DFT results

Crystal; Space group; Functional; Remark; Result
tetragonal LaNi2Ge2; I4/mmm, #139; r2SCAN+SOC; -; cell volume V (10 atoms) 173.3 Å³
trigonal RaCd2As2; P-3m1, #164; PET-MAD-S 1.6 (machine-learned potential); -; "cell volume V 145.7 Å³; number of formula units Z 1"
hexagonal Al2SeS; P-6m2, #187; PET-OMAD-S+D3(BJ) (machine-learned potential); -; "cell volume V 174.7 Å³; number of formula units Z 2"
orthorhombic Mn2NiAgAl4; Pmmm, #47; PET-OMat-S (machine-learned potential); -; "cell volume V 109.4 Å³; number of atoms in the cell 8"
monoclinic KNaBi2; P21/c, #14; r2SCAN+rVV10; -; "cell volume V 562.9 Å³; number of formula units Z 4"
cubic TaMo; Pm-3m, #221; PET-OMat-S (machine-learned potential); -; cell volume V (Z = 1) 33.69 Å³
tetragonal Ti4O4N; I4/m, #87; r2SCAN meta-GGA; -; "cell volume V 182.0 Å³; number of formula units Z 2"
LuAM (LuAM); -; r2SCAN meta-GGA; -; cell volume V (Z = 4) 774.0 Å³
triclinic BiPTe2S4; P1, #1; PET-MAD-S 1.6 (machine-learned potential); -; "cell volume V 241.1 Å³; number of atoms in the cell 8"
In2NP; P-3m1; rev-vdW-DF2; -; "cell volume V (Z = 1) 67.99 Å³; volume per atom 17.00 Å³"
tetragonal Ta2MoSi; P42/mmc, #131; DFT (PBEsol); -; "cell volume V 124.8 Å³; number of formula units Z 2"
LiVTe2; P63/mmc; MS2; -; cell volume V (Z = 2) 168.1 Å³
tetragonal SrRhNiGa2; I-4m2, #119; DFT (PBEsol); -; cell volume V (10 atoms) 181.2 Å³
LaYN2; P4/mmm; PET-MAD-S 1.6 (machine-learned potential); -; cell volume V (Z = 1) 65.93 Å³
monoclinic RbBaInP2; C2/m, #12; r2SCAN+rVV10; -; "cell volume V 632.0 Å³; number of formula units Z 4"
C14 Laves phase Mg2Cu3Si; -; r2SCAN meta-GGA; -; "cell volume V (Z = 2) 167.6 Å³; volume per atom 13.97 Å³"
trigonal MoV2S4Se2; P-3m1, #164; r2SCAN+rVV10; doubtful; cell volume V (9 atoms) 167.9 Å³
alpha-cristobalite silica; -; non-SCC DFTB (tight binding); -; "cell volume V 162.3 Å³; number of formula units Z 4; volume per atom 13.53 Å³"
RuTeSe; Pmn21; DFT (PBE); -; "cell volume V 130.0 Å³; number of formula units Z 2"
monoclinic Er2CO; C2/c, #15; r2SCAN meta-GGA; -; "cell volume V 466.9 Å³; number of formula units Z 8; volume per atom 14.59 Å³"
tetragonal Ti3Fe2Pd; P4/mmm, #123; EAM (force field); -; "cell volume V 89.57 Å³; number of formula units Z 1"
tetragonal TiTaSb; I4/mmm, #139; vdW-DF3-opt1; -; cell volume V (Z = 4) 229.7 Å³
BiCl3; R-3c; r2SCAN+D4; -; "cell volume V (hexagonal axes) 696.7 Å³; number of formula units Z 6"
tetragonal Ta3Pd2; I4/mmm, #139; DFT (PBEsol); doubtful: it relaxed to a cell whose proportions differ from the given one's by over 8%; cell volume V (10 atoms) 163.8 Å³
trigonal RbBi2IF6; P-3m1, #164; r2SCAN+rVV10; -; "cell volume V (10 atoms) 182.6 Å³; volume per atom 18.26 Å³"
orthorhombic Mg2Au2Ga; Immm, #71; DFT (PBEsol); -; "cell volume V 185.9 Å³; number of atoms in the cell 10"
tetragonal Mg2In2Br5Cl; I4/mmm, #139; DFT (PBEsol); -; "cell volume V (20 atoms) 554.3 Å³; volume per atom 27.72 Å³"
trigonal GeSi7; P3m1, #156; DFT-LDA; -; cell volume V (8 atoms) 160.1 Å³
monoclinic RbLuP2O7; P21/c, #14; r2SCAN meta-GGA; -; "cell volume V 691.2 Å³; number of formula units Z 4; volume per atom 15.71 Å³"
trigonal NiSnS2; P-3m1, #164; MACE-MPA-0 (machine-learned potential); -; cell volume V (4 atoms) 73.96 Å³
cubic Ag3Bi; Pm-3m, #221; optB88-vdW; -; cell volume V (4 atoms) 84.80 Å³
orthorhombic Ti4AuAg; Cmmm, #65; SevenNet-0 (machine-learned potential); -; "cell volume V 206.7 Å³; number of atoms in the cell 12"